DFT results

compound & space group & theory & remark & result \\
\hline
LuWO$_4$ & I4$_1$/a & r2SCAN+U & - & magnetic moment 0.00 μB per formula unit \\
Ni$_2$NbSn & Fm-3m & PBE & - & magnetic moment 0.00 μB per formula unit \\
Tl2SnS2 & Fddd & PBEsol & - & total magnetic moment 0.00 μB/formula unit \\
Ru2P2Se & C2/m & r2SCAN+rVV10 & - & net moment per formula unit 0.1 μB \\
Sc$_4$Mg$_3$Ni & P4/mmm & r2SCAN & - & magnetic moment per formula unit 0.00 μB \\
CdGe$_2$O$_5$ & P-1 & r2SCAN+rVV10 & - & net magnetic moment 0.00 μB/formula unit \\
TiVMoSnS$_8$ & P2/m & mTASK & another spin order may be lower & total spin moment 2.99 μB/formula unit \\
CoAl$_2$ & C2/m & r2SCAN & - & net moment 0.00 μB/formula unit \\
BaNi$_2$F$_6$ & P-31m & r2SCAN+U & the magnetic order is undecided & magnetic moment 4.00 μB/formula unit \\
La$_2$O$_2$(CO$_3$) & C2/c & r2SCAN & - & magnetic moment 0.00 μB per formula unit \\
VNi$_7$ & Fm-3m & AM05+SOC & - & total magnetic moment per formula unit 1.18 μB \\
Sr$_2$Mn$_2$BiAs$_3$ & Imm2 & r2SCAN & - & net moment 0.00 μB/formula unit \\
Ni$_3$Mo$_8$N$_{12}$ & C2/m & r2SCAN & - & total magnetic moment 0.00 μB/formula unit \\
Mn$_4$CoNi$_{15}$ & P4/mmm & SOGGA & another spin order may be lower & magnetic moment 22.69 μB/formula unit \\
InAlN$_2$ & I-42d & r2SCAN & - & net moment per formula unit 0.00 μB \\
SnICl & P6$_3$mc & r2SCAN+rVV10 & - & magnetic moment 0.00 μB/formula unit \\
Sr3InO & Pm-3m & r2SCAN & - & total spin moment 0.00 μB per formula unit \\
Mo$_5$O$_{12}$ & Pbcn & r2SCAN+U & - & net moment 0.00 μB/formula unit \\
Zr$_2$CuGe$_2$ & C2/m & r2SCAN & - & total spin moment 0.00 μB per formula unit \\
Sn$_7$GeW$_8$O$_{33}$ & P1 & r2SCAN+U & - & net magnetic moment 0.00 μB per formula unit \\
Rb$_3$Mo$_2$Cl$_9$ & R3m & PBE & - & net magnetic moment per formula unit 6.00 μB \\
Li$_2$SrGeS$_4$ & I-42m & HSE06 & - & total spin moment per formula unit 0.00 μB \\
CaInCl$_3$ & Cmcm & r2SCAN & - & total magnetic moment per formula unit 0.00 μB \\
CsAlGeO$_4$ & Pna2$_1$ & r2SCAN & - & total spin moment 0.00 μB/formula unit \\
PbZn4Ti5O16 & Cm & r2SCANh & - & total spin moment 0.00 μB per formula unit \\
LiLaSnAs & P4/nmm & r2SCAN & - & total magnetic moment 0.00 μB/formula unit \\
Cs$_2$PuO$_2$Cl$_4$ & C2/m & HSE06 & - & net moment 2.00 μB per formula unit \\
Rh$_2$HfSn & I4/mmm & r2SCAN & - & net magnetic moment 0.00 μB/formula unit \\
Ti$_2$CoP & P2$_1$/m & r2SCAN & - & magnetic moment per formula unit 0.00 μB \\
KRh$_2$HgPb$_5$ & I4/mcm & r2SCAN & - & total magnetic moment 0.00 μB/formula unit \\
MgCdO$_2$ & R-3m & r2SCAN & - & net magnetic moment per formula unit 0.00 μB \\
Ni$_2$V$_2$O$_7$ & C2/c & SOGGA & not the ground state & magnetic moment 4.00 μB/formula unit \\